First-principles data

According to r2SCAN+U+rVV10, Rh₃GaFeCu₃O₉ (space group #156) has a crystallographic density Dx of 6.63 g/cc and an energy relative to competing phases of 29 meV per atom.
When PrH3 (amorphous) is measured, the density is 5.5 g/cm³. According to PBEsol, praseodymium trihydride (space group #58) has a crystallographic density Dx of 5.92 g/cc and an energy relative to competing phases of 6 meV per atom.
At the r2SCAN+rVV10 level, Bi₄Hf (space group #124) shows a crystallographic density Dx of 11.12 g/cc, an energy relative to competing phases of 118 meV per atom, an E_coh per atom of 3.38 eV/atom and a N(EF) of 0.70 per eV per atom.
According to r2SCAN+U, WSnF₅ (space group #15) has a crystallographic density Dx of 6.23 g/cc.
At the r²SCAN level, PtIrW₂ (space group #10) (m/n superlattice, m = 2, n = 2) shows a crystallographic density Dx of 20.74 g/cc, a mean nearest-neighbour (NN) spacing of 2.719 Å, a lattice parameter along the a axis of 4.900 Å, a unit cell dimension b of 2.755 Å, a cell length c of 8.954 Å and an angle β between the conventional lattice vectors a and c of 90.03 degrees.
According to r2SCAN+rVV10, Ta3Te2S4 (space group P3m1) has a crystallographic density Dx of 7.66 g/cc.
Experiment gives TiAl2 (I41/amd) a density of 3.512 g/cm³ (X-ray density). According to r²SCAN, TiAl2 (space group Cmcm) has a crystallographic density Dx of 3.531 g/cc, a mean nearest-neighbour (NN) spacing of 2.732 Å, a lattice parameter along the a axis of 3.950 Å, a unit cell dimension b of 12.86 Å, a cell length c of 3.773 Å and a mean radius of the first coordination shell around the aluminum site of 2.817 Å.
According to r²SCAN, brownmillerite Sr2In2O5 (space group Ima2) has a crystallographic density Dx of 5.73 g/cc, an energy relative to competing phases of 46 meV per atom and an E_coh per atom of 4.87 eV/atom.
According to r²SCAN, LaAs₅ (space group #11) has a crystallographic density Dx of 5.69 g/cc and an E_coh per atom of 3.63 eV/atom.
According to r2SCAN+rVV10, amorphous Sb19Ge16Se43Te22 (remark: a learned potential made the glass) has a mass density ρm of 5.00 g/cc.
At the r²SCAN level, Sn₄NiCu (space group #166) shows a crystallographic density Dx of 7.852 g/cc, a mean nearest-neighbour (NN) spacing of 2.713 Å, a lattice parameter along the a axis of 4.459 Å, a cell length c of 22.00 Å and an average Cu-site bond length (8 nearest neighbors) of 2.761 Å.
At the PBEsol level, SnCaTe₂ (space group #123) shows a crystallographic density Dx of 5.487 g/cc, a mean nearest-neighbour (NN) spacing of 3.145 Å, an average distance between Sn and its 6 nearest neighbours of 3.152 Å and an average distance between Ca and its 6 nearest neighbours of 3.152 Å.
According to r2SCAN+rVV10, amorphous aluminum zirconium niobium oxide (Al₀.₆₇Zr₀.₂₇Nb₀.₀₆O₁.₆₉₅) (remark: a learned potential made the glass) has a mass density ρm of 4.09 g/cc.
According to r²SCAN, Sn₄AlAu₃Sr₂ (space group #115) has a crystallographic density Dx of 8.47 g/cc.
At the r²SCAN level, AlB2-type Ga₂Ba (space group #191) shows a crystallographic density Dx of 5.31 g/cc, an energy relative to competing phases of -52 meV per atom, an E_coh per atom of 3.15 eV/atom and a N(EF) of 0.61 per eV per atom.
As measured, Cu4O3 (I41/amd) has a density of 6.04 g/cm³ (paramelaconite, tetragonal). According to r2SCAN+U, Cu4O3 (space group I41/amd) has a crystallographic density Dx of 6.02 g/cc and an energy relative to competing phases of 4 meV per atom.
According to r²SCAN, B2 indium bismuthide has a crystallographic density Dx of 9.23 g/cc, an energy relative to competing phases of 195 meV per atom, an E_coh per atom of 2.23 eV/atom and a N(EF) of 0.53 per eV per atom.
According to r2SCAN+rVV10, amorphous zinc gallium oxide (Zn₀.₆₇Ga₀.₃₃O₁.₁₆₅) (remark: a learned potential made the glass) has a mass density ρm of 5.42 g/cc.
At the r2SCAN+rVV10 level, Ir₃Ni₄Ta₂Se (space group #71) shows a crystallographic density Dx of 14.41 g/cc, an E_coh per atom of 6.68 eV/atom and a N(EF) of 0.346 per eV per atom.
According to r²SCAN, Nb₂₄ScLa₇O₇₂ (space group #1) has a crystallographic density Dx of 5.02 g/cc, an energy relative to competing phases of 34 meV per atom and an E_coh per atom of 6.86 eV/atom.
According to r2SCAN+U, ordered Sr₁.₅Ca₀.₅MnWO₆ (space group #1) has a crystallographic density Dx of 6.33 g/cc and an energy relative to competing phases of 8 meV per atom.
At the r²SCAN level, UCeSb₂ (space group #123) shows a crystallographic density Dx of 7.88 g/cc, an energy relative to competing phases of 66 meV per atom, an E_coh per atom of 4.64 eV/atom and a N(EF) of 1.77 per eV per atom.
At the r2SCAN+rVV10 level, amorphous aluminum zirconium oxide (Al₀.₆₁Zr₀.₃₉O₁.₆₉₅) (remark: a learned potential made the glass) shows a mass density ρm of 4.26 g/cc.
According to r2SCAN+rVV10, PuBr₂F (space group #194) has a crystallographic density Dx of 6.90 g/cc.